Calculated properties

compound  space group  system  functional  remark  result
baddeleyite (O2Zr)  -  substitutional Ca impurity at the Zr site  r2SCAN  the host may rearrange around Ca_Zr(0)  metastable transition level above valence band (0/-1) 0.75 eV
HfO4Si  I41/amd  complex of a substitutional P impurity at the Si site and a substitutional Y impurity at the Hf site  r2SCAN  -  metastable transition level above valence band (0/-1) 5.94 eV; metastable transition level above valence band (-1/-2) 4.28 eV
quartz-type GeO2  -  complex of a substitutional Hf impurity at the Ge site and a Ge vacancy  HSE06  Hf_Ge–v_Ge(-4) may not be converged  metastable transition level above valence band (-3/-4) 4.28 eV; metastable transition level below conduction band (-3/-4) 1.18 eV
4H-CSi  -  complex of a C-on-Si antisite and a substitutional P impurity at the Si site  r2SCAN  -  metastable transition level above valence band (+1/0) 2.46 eV; metastable transition level above valence band (0/-1) 2.56 eV
GaInO4Zn  P2/m  complex of a substitutional N impurity at the O site and a Zn-on-Ga antisite, an ordered alloy  r2SCAN  -  metastable transition level above valence band (+1/0) 0.34 eV; metastable transition level above valence band (0/-1) 0.57 eV
ordered Hf0.5Zr0.5O2  Pc  complex of a substitutional La impurity at the Hf site and a substitutional W impurity at the Hf site, an ordered alloy  r2SCAN  -  metastable transition level above valence band (-2/-3) 4.07 eV
β-Ga2O3  C2/m  complex of a substitutional C impurity at the O site and H in an interstitial position  HSE06  C_O–H_i(+5) may not be converged; the host may rearrange around C_O–H_i(+5)  metastable transition level above valence band (+5/+4) 1.91 eV; metastable transition level below conduction band (+5/+4) 2.27 eV
α-quartz SiO2  P3221  N on O's site next to interstitial Na  r2SCAN  the host may rearrange around N_O–Na_i(-2); some electrons of N_O–Na_i(-2) may be the host's own  metastable transition level above valence band (-1/-2) 5.94 eV
β-N4Si3  P63/m  complex of a substitutional B impurity at the Si site and H in an interstitial position  r2SCAN  -  metastable transition level above valence band (0/-1) 4.33 eV; metastable transition level above valence band (-1/-2) 2.50 eV
monoclinic HfO2  P21/c  complex of a substitutional C impurity at the O site and a substitutional W impurity at the Hf site  HSE06  the host may rearrange around C_O–W_Hf(+4); C_O–W_Hf can rearrange into a lower defect  metastable transition level above valence band (+4/+3) 2.29 eV; metastable transition level below conduction band (+4/+3) 3.39 eV
O4SiZr  I41/amd  complex of a substitutional Al impurity at the Si site and a substitutional Al impurity at the Si site  r2SCAN  -  metastable transition level above valence band (0/-1) 0.13 eV; metastable transition level above valence band (-1/-2) 0.40 eV
wurtzite OZn  -  complex of a substitutional Cu impurity at the Zn site and an O vacancy  r2SCAN  -  metastable transition level above valence band (+1/0) 1.05 eV; metastable transition level above valence band (0/-1) 0.78 eV
diamond (C)  -  complex of Si at a substitutional site and Sn at a substitutional site  r2SCAN  Si_C–Sn_C(-2) may not be converged  metastable transition level above valence band (-1/-2) 3.80 eV
cubic O3Sc2  -  complex of a substitutional Mg impurity at the Sc site and a substitutional Si impurity at the Sc site  HSE06  -  metastable transition level above valence band (0/-1) 5.43 eV; metastable transition level below conduction band (0/-1) 0.27 eV; metastable transition level above valence band (-1/-2) 5.07 eV; metastable transition level below conduction band (-1/-2) 0.62 eV
cubic InP  F-43m  complex of a substitutional O impurity at the P site and an In vacancy  HSE06  O_P–v_In can rearrange into a lower defect  metastable transition level above valence band (+1/0) 0.20 eV; metastable transition level below conduction band (+1/0) 1.15 eV
zinc-blende ZnSe  F-43m  vacancy of Se next to a vacancy of Se  HSE06  -  metastable transition level above valence band (+1/0) 1.04 eV; metastable transition level below conduction band (+1/0) 1.37 eV